| Formula | Symmetry | Method | Opposite-spin valence band edge below the VBM [eV] | Opposite-spin conduction band edge above the CBM [eV] |
|---|---|---|---|---|
| CeSI (cerium sulfide iodide) | Pbca, No. 61 | r2SCAN+rVV10 | 1.29 | 0.40 |
| KReF6 | R-3m | r²SCAN | 3.50 | 0.82 |
| (O2)Pd2(HF)2(HF2)F8 | P-1, No. 2 | r2SCAN+rVV10 | 0.01 | 0.80 |
| KNaPaCl6 | P-31c | r2SCAN+rVV10 | 3.21 | 0.33 |
| PbInNpBr6 | P-31c | r2SCAN+U | 0.42 | 0.49 |
| BaCaVF7 | P21/c, No. 14 | r2SCAN+U | 2.79 | 1.24 |